Computed values

MnIn18Ga17As35Se (#6) / r²SCAN+rVV10 / computed band gap Eg: 0.38 eV
magnesium germanide Mg3Ge2 (#96), (100) surface plane, 5.3 Å film / r2SCAN meta-GGA / computed band gap Eg: 0.00 eV
cesium beryllium protactinium oxide Cs3Be2PaO6 (#164) / HSE06 hybrid DFT / computed band gap Eg: 4.35 eV
Fe2MoO4 (molybdenum ferrite) (#12) / HSE06 hybrid DFT / computed band gap Eg: 1.75 eV